Calculations on H diffusing interstitially in bcc Ta [Im-3m] with DFT-r2SCAN yield a migration energy (Em) for three-dimensional transport of 0.19 eV.
Calculations on Ru diffusing interstitially in GaP (neutral charge state, unpaired electrons: 2) with DFT-r2SCAN yield a migration energy (Em) for three-dimensional transport of 0.85 eV.
With DFT-r2SCAN, we obtain for Li diffusing interstitially in α-quartz GeO2 (1+ charge state) (remark: this method missed its lab check) a migration energy along the [0 0 1] direction of 0.18 eV.
With DFT-r2SCAN, we obtain for Y-vacancy-assisted migration of Y-site Si in bixbyite Y2O3 [Ia-3] (2- charge state) a migration energy (Em) for three-dimensional transport of 2.80 eV and a peak energy of the highest guest-atom jump of 2.23 eV.
Calculations on La diffusing interstitially in tetragonal La2SbTe [P4/mmm] (path: the easiest) with r2SCAN+rVV10 on a learned potential's paths yield an Em of 0.45 eV.
With DFT-HSE06, we obtain for Mn diffusing interstitially in 4H-SiC (2+ charge state, unpaired electrons: 5) (remark: this method missed its lab check) an Em in the (0 0 1) plane of 2.20 eV.
Calculations on P diffusing interstitially in ZnTe (1+ charge state) with DFT-r2SCAN yield a migration energy (Em) for three-dimensional transport of 0.79 eV.
With r2SCAN on a learned potential's paths, we obtain for Zr vacancy diffusion in tetragonal Al3Zr5 [I4/mcm] (path: the easiest) an Em of 0.12 eV.
Calculations on Ba diffusing interstitially in tetragonal Bi2Sr2Ba2O [I4/mmm] (ion charge: 2, path: the easiest) with HSE06 on a learned potential's paths yield an Em of 0.97 eV.
Calculations on Hf diffusing interstitially in GaAs (2+ charge state, unpaired electrons: 2) with DFT-HSE06 (remark: The search reached its limit of time before it had tried every likely hop, so a lower path is likelier than usual; If the spin changes on the way, to 0 unpaired electrons, the barrier in r2SCAN could be as low as 0.98 eV; If the spin changes on the way, to 0 unpaired electrons, the barrier in HSE06 could be as low as 1.01 eV) yield a migration energy barrier for 3D percolation of 1.77 eV.
With DFT-HSE06, we obtain for Ge migration by the interstitial mechanism in ZnS (zinc-blende, charge 0) (remark: this method missed its lab check) a migration energy barrier for 3D percolation of 0.69 eV.
Calculations on Hf-vacancy-assisted migration of Hf-site Si in monoclinic HfO2 (4- charge state) with RPA+ on HSE06's orbitals (remark: this method missed its lab check) yield a migration energy along the [1 -1 -1] direction of 4.95 eV.
With DFT-r2SCAN, we obtain for As diffusing interstitially in Si (1- charge state) a migration energy barrier for 3D percolation of 0.61 eV.
With DFT-r2SCAN, we obtain for Ta diffusing interstitially in bixbyite In2O3 (5+ charge state) (remark: In r2SCAN a form with the displaced host atom further from the guest, or the host further rearranged, lies up to 1.2 eV below the lowest compact form; this method missed its lab check) a migration energy barrier for 3D percolation of 1.67 eV.
With DFT-HSE06, we obtain for La diffusing interstitially in rutile SnO2 [P42/mnm] (3+ charge state) (remark: The lowest form's or the saddle's largest moves, in the smaller cell and then in HSE06, add up to over 0.8 Å, so HSE06's value is less sure) a migration energy (Em) for three-dimensional transport of 2.23 eV.
With DFT-HSE06, we obtain for Ag diffusing interstitially in hexagonal La2O3 [P-3m1] (1+ charge state) an Em in the (0 0 1) plane of 0.71 eV.
Calculations on Ca diffusing interstitially in InP (2+ charge state) with RPA+ on r2SCAN's orbitals yield a migration energy barrier for 3D percolation of 1.35 eV.
Calculations on Ni migration by the vacancy mechanism in LaMg2Ni9 [R-3m] (path: the easiest) with r2SCAN on a learned potential's paths yield an Em of 1.64 eV.
Calculations on O-vacancy-assisted migration of O-site Cl in corundum Al2O3 (3+ charge state) with RPA+ on r2SCAN's orbitals (remark: this method missed its lab check) yield a migration energy barrier for 3D percolation of 2.29 eV.
Calculations on As diffusing interstitially in CdTe (1+ charge state) with DFT-HSE06 (remark: this method missed its lab check) yield a migration energy barrier for 3D percolation of 0.63 eV.
With DFT-r2SCAN, we obtain for Mo diffusing interstitially in AlN (2+ charge state, unpaired electrons: 2) (remark: this method missed its lab check) an Em in the (0 0 1) plane of 2.25 eV.
Calculations on Cl diffusing interstitially in rhombohedral AlLaO3 [R-3c] (1- charge state) with DFT-HSE06 (remark: The lowest form's or the saddle's largest moves, in the smaller cell and then in HSE06, add up to over 0.8 Å, so HSE06's value is less sure) yield a migration energy (Em) for three-dimensional transport of 0.99 eV.
Calculations on Y vacancy diffusion in triclinic Zr3Y4O12 [P-1] (ion charge: 3, path: the easiest) with r2SCAN on a learned potential's paths yield an Em of 2.80 eV.
Calculations on Cu diffusing interstitially in rhombohedral TaLiO3 (1+ charge state) with RPA+ on r2SCAN's orbitals (remark: this method missed its lab check) yield an Em in the (0 0 1) plane of 0.83 eV.